DFT results

compound  space group  method  result
rhombohedral CdGa2SiO6  No. 146  r2SCAN  unit cell volume (hexagonal axes) 298.1 Å³; number of formula units Z 3
monoclinic Cu2CdGeTeSe3  No. 8  r²SCAN+rVV10  unit cell volume 384.8 Å³; number of formula units Z 2; volume per atom 24.05 Å³